Ti2VB4C [P63/mmc] by DFT (r2SCAN) -> unit cell volume 138.2 Å³, number of atoms in the cell 16
Ir2Rh3NiAl6 [Pmmm] by DFT-PBE -> unit cell volume 160.8 Å³, number of formula units Z 1, volume per atom 13.40 Å³
LuTi8Nb8Sb7O48 [P1] by r²SCANh -> unit cell volume (Z = 1) 874.8 Å³
Al4InGa3N8 [Cm] by SevenNet-l3i5+D3(BJ) (machine-learned potential) -> unit cell volume 365.2 Å³, number of atoms in the cell 32
S [C2/c] by r²SCAN+D4 -> unit cell volume 311.3 Å³, number of atoms in the cell 12
PZO [P4mm] by DFT (LDA) -> unit cell volume 70.51 Å³, number of formula units Z 1
Fe2Co7Ni3 [Cm] by DFT-PBEsol -> unit cell volume (24 atoms) 252.7 Å³
SrAu2O4 [P42/mmc] by r²SCAN+rVV10 -> unit cell volume (Z = 2) 221.5 Å³
Sn3ZrPtS7 [I4mm] by DFT-PBEsol -> unit cell volume (24 atoms) 547.8 Å³
PtI3Cl [Pc] by r²SCAN+rVV10 -> unit cell volume 323.5 Å³, number of atoms in the cell 10, volume per atom 32.35 Å³
BaRhNiGa2 [I-4m2] by DFT-PBEsol -> unit cell volume 197.0 Å³, number of formula units Z 2, volume per atom 19.70 Å³
Ga4AlAs3Sb2 [R3m] by PET-OMAD-S+D3(BJ) (machine-learned potential) -> unit cell volume (hexagonal axes) 725.1 Å³, number of formula units Z 3